{"compound": "Ca2SiO4", "space_group": "P-3m1", "method": "SevenNet-0 (machine-learned potential)", "unit cell volume (Z = 2) [Å³]": 187.3}
{"compound": "tantalum(IV) carbide", "space_group": "P-62m, #189", "method": "r2SCAN meta-GGA", "unit cell volume [Å³]": 73.00, "number of atoms in the cell": 6, "volume per atom [Å³]": 12.17}
{"compound": "Zr3Pd2PtIn3", "space_group": "P-62m, #189", "method": "r2SCAN meta-GGA", "unit cell volume [Å³]": 176.0, "number of formula units Z": 1}
{"compound": "Ti4Ge2N3", "space_group": "P63/mmc", "method": "r2SCAN meta-GGA", "unit cell volume [Å³]": 214.6, "number of formula units Z": 2}
{"compound": "MnAu2Ga", "space_group": "Fm-3m, #225", "method": "PET-OMat-S (machine-learned potential)", "unit cell volume (16 atoms) [Å³]": 266.2}
{"compound": "In2GaPAs2", "space_group": "Imm2", "method": "vdW-DF-C09", "unit cell volume [Å³]": 310.9, "number of atoms in the cell": 12}
{"compound": "SrZn2Sb2", "space_group": "P-3m1", "method": "RPBE", "unit cell volume [Å³]": 147.0, "number of atoms in the cell": 5}
{"compound": "TiSn3S6Se2", "space_group": "C2, #5", "method": "r2SCAN meta-GGA", "unit cell volume (Z = 2) [Å³]": 570.4}
{"compound": "In2Ga2N3As", "space_group": "P3m1, #156", "method": "OFR2", "unit cell volume (8 atoms) [Å³]": 128.2, "volume per atom [Å³]": 16.02}
{"compound": "Ba2BiPbS6", "space_group": "C2/m", "method": "GGA-PBEsol", "unit cell volume [Å³]": 560.2, "number of formula units Z": 2, "volume per atom [Å³]": 28.01}
{"compound": "Nb5Si", "space_group": "Cmmm, #65", "method": "GGA-PBEsol", "unit cell volume [Å³]": 201.1, "number of atoms in the cell": 12}
{"compound": "chalcopyrite copper indium ditelluride", "method": "r2SCANh", "unit cell volume [Å³]": 483.2, "number of atoms in the cell": 16, "volume per atom [Å³]": 30.20}
{"compound": "δ′-LiAl3", "space_group": "Pm-3m", "method": "r2SCAN meta-GGA", "unit cell volume (4 atoms) [Å³]": 64.04}
{"compound": "O1-cobalt(IV) oxide", "space_group": "P-3m1, #164", "method": "r2SCAN+U", "unit cell volume (3 atoms) [Å³]": 31.44, "volume per atom [Å³]": 10.48}
{"compound": "Al3In", "space_group": "I4/mmm", "method": "PBE+D3(BJ)", "unit cell volume [Å³]": 147.8, "number of formula units Z": 2, "volume per atom [Å³]": 18.47}
{"compound": "Mg2Bi3As", "space_group": "C2", "method": "PET-OMat-S+D3(BJ) (machine-learned potential)", "remark": "doubtful: it relaxed to a cell whose proportions differ from the given one's by over 8%", "unit cell volume [Å³]": 331.0, "number of atoms in the cell": 12}